| Formula | Symmetry | Method | Result |
|---|---|---|---|
| rhombohedral Ba3ZnO4 | R-3c | HSE06 hybrid DFT | volume of the unit cell (hexagonal axes) 893.0 Å³; number of formula units Z 6; volume per atom 18.60 Å³ |
| orthorhombic BaSrCo3O5 | Imm2 | GGA-PBEsol | volume of the unit cell 251.3 Å³; number of formula units Z 2 |
| TlYTe2 | R3m | r²SCAN+rVV10 | unit cell volume (hexagonal axes) 415.0 Å³; number of atoms in the cell 12; volume per atom 34.58 Å³ |
| Ru7Ir | P-6m2 | MACE-MPA-0 (machine-learned potential) | conventional cell volume (8 atoms) 111.4 Å³; volume per atom 13.93 Å³ |
| tetragonal BaYPdNiO5 | P4mm | r2SCAN meta-GGA | conventional cell volume 115.9 Å³; number of formula units Z 1 |
| USc6C6 | R-3 | r²SCANh | cell volume (hexagonal axes, 39 atoms) 571.0 Å³ |
| cubic Fe5O7 | F-43m | r²SCAN+U | volume of the conventional unit cell (Z = 4) 628.3 Å³; volume per atom 13.09 Å³ |
| rhombohedral Pd3Sn4 | R-3m | SevenNet-0 (machine-learned potential) | cell volume (hexagonal axes, 21 atoms) 458.3 Å³; volume per atom 21.83 Å³ |
| Co3O4 | P2/m | r²SCAN+rVV10 | volume of the conventional unit cell 65.24 Å³; number of atoms in the cell 7 |
| monoclinic PtCu2Al | P2/m | GGA-PBEsol | cell volume V 52.15 Å³; number of atoms in the cell 4 |
| hexagonal CaZrSe2 | P63/mmc | SevenNet-l3i5 (machine-learned potential) | conventional cell volume 184.0 Å³; number of formula units Z 2 |
| monoclinic V8Ni3Pd | C2/m | GGA-PBEsol | volume of the unit cell 295.9 Å³; number of formula units Z 2 |
| monoclinic LiGaSSe | Cc | PET-OMat-S (machine-learned potential) | volume of the unit cell 355.1 Å³; number of atoms in the cell 16 |
| tetragonal MgBe2HgTe4 | P-42m | MACE-MPA-0 (machine-learned potential) | unit cell volume (8 atoms) 229.6 Å³ |
| tetragonal LaOsGe3 | I4mm | r2SCAN meta-GGA | volume of the conventional unit cell 201.8 Å³; number of atoms in the cell 10 |
| hexagonal BaAgBi | P63/mmc | PET-OMAD-S (machine-learned potential) | volume of the conventional unit cell (Z = 2) 192.5 Å³ |
| Y5Cu4Ga | P4/mmm | GGA-PBEsol | volume of the unit cell 204.7 Å³; number of formula units Z 1; volume per atom 20.47 Å³ |
| Y2BC2 | I4/mmm | r²SCAN+rVV10 | unit cell volume 143.5 Å³; number of atoms in the cell 10 |
| trigonal SnWSe5 | P3 | r²SCAN+rVV10 | cell volume 506.3 Å³; number of formula units Z 3; volume per atom 24.11 Å³ |
| 3R-TaS2 | R3m | DFT-LDA | unit cell volume (hexagonal axes, Z = 3) 162.3 Å³ |
| rhombohedral ScHfN2 | R-3m | r2SCAN meta-GGA | cell volume (hexagonal axes) 137.6 Å³; number of atoms in the cell 12; volume per atom 11.47 Å³ |
| monoclinic EuCu2Al | C2/m | PET-OMat-S (machine-learned potential) | unit cell volume 159.3 Å³; number of formula units Z 2 |
| cubic HfNiPb | F-43m | PET-OMat-S (machine-learned potential) | cell volume V 238.6 Å³; number of formula units Z 4 |
| tetragonal NdTiGe | P4/nmm | GGA-PBE | unit cell volume (Z = 2) 136.0 Å³ |
| tetragonal Cs2BaSrTe2F2 | P4mm | SCAN0 | cell volume (8 atoms) 262.3 Å³ |
| GaP (gallium phosphide) | - | GFN1-xTB (tight binding) | conventional cell volume (8 atoms) 180.2 Å³ |
| triclinic CaAg2PbSSe3 | P1 | GGA-PBEsol | unit cell volume 195.2 Å³; number of atoms in the cell 8 |
| rhombohedral Y2Sc3AgSe8 | R3m | MACE-MPA-0 (machine-learned potential) | cell volume (hexagonal axes, Z = 3) 1151 Å³; volume per atom 27.41 Å³ |
| monoclinic KMg16Zn15Te31I | Cm | HSEsol | cell volume (128 atoms) 3995 Å³; volume per atom 31.21 Å³ |
| orthorhombic K4Li2AlGaP4 | I222 | GGA-PBEsol | cell volume V 542.4 Å³; number of atoms in the cell 24 |
| tetragonal MoMn2Ge5 | P-4n2 | r2SCAN meta-GGA | cell volume V (32 atoms) 495.4 Å³ |
| BC2N | Pmm2 | GGA-PBE | unit-cell volume (4 atoms) 23.68 Å³ |